Calculated properties

r2SCAN gives monoclinic NiCo2Te4 [C2/m] a Fermi-level density of states g(E_F) in the presence of SOC of 0.37 per eV per atom.

r2SCAN gives monoclinic RbGa2P5O16 [Pc] a b-axis electron effective mass of 0.48 mₑ, an electron effective mass m_e* at 6° from a of 0.53 mₑ and an electron effective mass at 6° from the normal to the ab plane of 0.56 mₑ.

PBEsol gives tetragonal Sr2GaNbO6 [I4/m] a wavenumber of the lowest-lying optical phonon at the Brillouin zone centre (negative if imaginary) of 25.07 cm⁻¹.

rVV10 predicts that trigonal GST-147 (+0.8% uniaxial strain along [1-100]) has a wavenumber of the lowest-lying optical phonon at the Brillouin zone centre (negative if imaginary) of -26.45 cm⁻¹.